Simulation summary

Ir2S3 (iridium(III) sulfide) (Pbcn, No. 60) / r2SCAN+rVV10 / cell volume 313.4 Å³ / number of formula units Z 4
Fe1 Mn3 O8 (P63mc, No. 186) / r2SCAN+U / cell volume V (24 atoms) 247.0 Å³
Ca4 S7 Se1 Si2 (Pm, No. 6) / PBEsol / unit cell volume 313.1 Å³ / number of atoms in the cell 14
Mg2 O8 Sn3 (C2/m, No. 12) / LDA / conventional cell volume (Z = 2) 316.6 Å³